First-principles data

Q: What does VASP (PBE+U) give for the Li–O defect in Ga$_{20}$In$_{16}$N$_{36}$ (thickness 400 nm, doping 1e17 cm⁻³)?
A: The base-10 logarithm of the SRH lifetime τ$_{SRH}$ is -8.69 s and the open-circuit voltage is 1.26 V.

Q: What does HSE06 multiphonon and radiative capture coefficients in Shockley-Read-Hall statistics give for Ca–P in 8 nm of Al2Ga18In16N36?
A: The base-10 logarithm of the SRH lifetime τ$_{SRH}$ is -6.95 s.

Q: What does HSE06 multiphonon and radiative capture coefficients in Shockley-Read-Hall statistics give for the 10 nm Ga$_{18}$In$_{18}$N$_{36}$ film with Li–O defect complexes?
A: The base-10 logarithm of the SRH lifetime τ$_{SRH}$ is -8.74 s.

Q: What does HSE06 multiphonon and radiative capture coefficients in Shockley-Read-Hall statistics give for the 8 nm Ga$_{19}$In$_{17}$N$_{36}$ film with Ca–P defect complexes?
A: The base-10 logarithm of the SRH lifetime τ$_{SRH}$ is -8.58 s.

Task: estimate the VASP (HSE06 on PBE+U geometries) result for the Hg-doped Ga$_{28}$In$_{8}$N$_{36}$ layer with a thickness of 4 nm.
Answer: base-10 logarithm of the SRH lifetime τ$_{SRH}$ -4.22 s and log₁₀ of the internal quantum efficiency η$_{i}$ at J = 10 A/cm² 1.91 %